First-principles data

We ran r²SCAN+rVV10 with HSE06 band edges on the rhombohedral Al2O3(0001)/Sb2Te3(0001) interface and found that its valence offset (film less substrate) is -2.83 eV and its conduction offset (film less substrate) is 5.15 eV.
We ran HSE on the ZnSnP2(110)/CuGaSe2(110) interface (remark: not checked against measurements) and found that its valence offset (film less substrate) is -0.03 eV and its conduction offset (film less substrate) is 0.31 eV.
When the Ba4Sb2O(001)/InGaN2(010) [wurtzite (10-10)] interface is calculated with r²SCAN+rVV10 with HSE06 band edges, the valence offset (film less substrate) is 1.03 eV and the conduction offset (film less substrate) is 0.39 eV.
We ran r²SCAN+rVV10 with dielectric-dependent hybrid r²SCAN band edges on the GaP(100)/ZnSiAs2(100) interface, coincidence cell 2 (remark: not checked against measurements) and found that its valence offset (film less substrate) is -0.39 eV and its conduction offset (film less substrate) is 0.15 eV.
We ran r²SCAN+rVV10 with HSE06 band edges on R-3m KPrO2(0001) on Pmn21 Cu2MgSiSe4(110) (remark: 4f levels left out) and found that its valence offset (film less substrate) is 1.51 eV and its conduction offset (film less substrate) is 4.42 eV.
We ran r²SCAN+rVV10 with HSE06 band edges on Pmc21 InGaN2(110) [wurtzite (10-10)] on C2/m HgCdO2(100) and found that its valence offset (film less substrate) is 1.25 eV and its conduction offset (film less substrate) is 0.997 eV.
When the SrHCl(001)/MgMoN2(10-12) interface is calculated with r²SCAN+rVV10 with HSE06 band edges, the valence offset (film less substrate) is -3.14 eV and the conduction offset (film less substrate) is 0.63 eV.
We ran r²SCAN+rVV10 with HSE06 band edges on I-42d AgAlSe2(110) on I-42d AgInS2(110), fit 2 (remark: not checked against measurements) and found that its valence offset (film less substrate) is -0.01 eV and its conduction offset (film less substrate) is 0.85 eV.
We ran r²SCAN+rVV10 with HSE06 band edges on R-3m Ba2NF(10-11) on I4/mmm Bi2O2Se(101) and found that its valence offset (film less substrate) is -0.378 eV and its conduction offset (film less substrate) is 0.513 eV.
When the Nd2O3(0001)/NaF(100) interface is calculated with r²SCAN+rVV10 with HSE06 band edges (remark: 4f levels left out), the valence offset (film less substrate) is 2.58 eV and the conduction offset (film less substrate) is -0.984 eV.
We ran r²SCAN+rVV10 with HSE06 band edges on the BaMg2P2(0001)/Bi4O7(010) interface and found that its valence offset (film less substrate) is 1.18 eV and its conduction offset (film less substrate) is 0.85 eV.
We ran r²SCAN+rVV10 with HSE06 band edges on the InGaSb2(100) [zincblende (110)]/NiF2(100) interface and found that its valence offset (film less substrate) is 3.88 eV and its conduction offset (film less substrate) is -2.00 eV.
We ran r²SCAN+rVV10 with HSE06 band edges on the hexagonal GaN(0001)B/BP(111)A interface, coincidence cell 2 and found that its valence offset (film less substrate) is -2.11 eV and its conduction offset (film less substrate) is -0.860 eV.
We ran r²SCAN+rVV10 with HSE06 band edges on I41/a CaMoO4(001) on R-3c Ga2O3(01-12) and found that its valence offset (film less substrate) is -1.18 eV and its conduction offset (film less substrate) is -1.00 eV.
We ran r²SCAN+rVV10 with HSE06 band edges on the GdNbO4(010)/ZrMo2O8(11-1) interface (remark: 4f levels left out) and found that its valence offset (film less substrate) is 0.538 eV and its conduction offset (film less substrate) is 1.40 eV.
When the BaTe(100)/ScNbO4(110) interface, coincidence cell 2 is calculated with r²SCAN+rVV10 with HSE06 band edges, the valence offset (film less substrate) is 3.12 eV and the conduction offset (film less substrate) is 0.0230 eV.
When the BAs(110)/t-ZrO2(001) interface is calculated with r²SCAN+rVV10 with HSE06 band edges, the valence offset (film less substrate) is 4.63 eV and the conduction offset (film less substrate) is 0.69 eV.
We ran r²SCAN+rVV10 with HSE06 band edges on the BAs(111)B/InSe(0001) (P-6m2) interface and found that its valence offset (film less substrate) is 0.45 eV and its conduction offset (film less substrate) is 1.10 eV.
When the hexagonal CdSe(10-10)/MgWO4(11-1) interface is calculated with r²SCAN+rVV10 with HSE06 band edges, the valence offset (film less substrate) is 2.75 eV and the conduction offset (film less substrate) is -0.61 eV.
We ran r²SCAN+rVV10 with HSE06 band edges on the AlGaAs2(112) [zincblende (110)]/SnO2(100) interface, coincidence cell 2 and found that its valence offset (film less substrate) is 3.08 eV and its conduction offset (film less substrate) is 1.98 eV.
When Fm-3m Mg2Si(110) on R-3m NaScO2(10-14) is calculated with r²SCAN+rVV10 with HSE06 band edges, the valence offset (film less substrate) is 4.11 eV and the conduction offset (film less substrate) is -1.14 eV.
We ran r²SCAN+rVV10 with HSE06 band edges on P3121 Te(10-10) on P-3m1 CaO2H2(0001) and found that its valence offset (film less substrate) is 1.71 eV and its conduction offset (film less substrate) is -4.02 eV.
We ran r²SCAN+rVV10 with dielectric-dependent hybrid r²SCAN band edges on the CuGaSe2(101)/ZnGeP2(101) interface, coincidence cell 2 (remark: this method missed its lab check) and found that its valence offset (film less substrate) is -0.25 eV and its conduction offset (film less substrate) is -0.80 eV.
When the InGaP2(112) [zincblende (110)]/AlGaAs2(100) [zincblende (110)] interface, coincidence cell 3 is calculated with HSE (remark: not checked against measurements), the valence offset (film less substrate) is -0.13 eV and the conduction offset (film less substrate) is -0.10 eV.
When the LaNbO4(010)/ZnO(11-20) interface is calculated with r²SCAN+rVV10 with HSE06 band edges, the valence offset (film less substrate) is -0.718 eV and the conduction offset (film less substrate) is 2.02 eV.
We ran r²SCAN+rVV10 with HSE06 band edges on the CsO(010)/Bi2O2S(110) interface and found that its valence offset (film less substrate) is 0.809 eV and its conduction offset (film less substrate) is 2.70 eV.
We ran r²SCAN+rVV10 with HSE06 band edges on the PdSe(110)/AgAlSe2(101) interface and found that its valence offset (film less substrate) is 0.0786 eV and its conduction offset (film less substrate) is -1.33 eV.
We ran r²SCAN+rVV10 with HSE06 band edges on P42/nmc HfO2(001) on Pnma Ca2Sn(001) and found that its valence offset (film less substrate) is -5.74 eV and its conduction offset (film less substrate) is 0.19 eV.
We ran r²SCAN+rVV10 with HSE06 band edges on the BaSnO3(100)/Si(100) interface and found that its valence offset (film less substrate) is -2.69 eV and its conduction offset (film less substrate) is -1.22 eV.
We ran r²SCAN+rVV10 with HSE06 band edges on Pnma CaTiO3(010) on F-43m GaP(100), fit 2 and found that its valence offset (film less substrate) is -2.67 eV and its conduction offset (film less substrate) is -0.956 eV.
When the MgO(100)/HfSiO4(110) interface is calculated with r²SCAN+rVV10 with HSE06 band edges, the valence offset (film less substrate) is 1.79 eV and the conduction offset (film less substrate) is 1.19 eV.
We ran r²SCAN+rVV10 with HSE06 band edges on the BaO(100)/CaTiO3(010) interface and found that its valence offset (film less substrate) is 0.544 eV and its conduction offset (film less substrate) is -0.156 eV.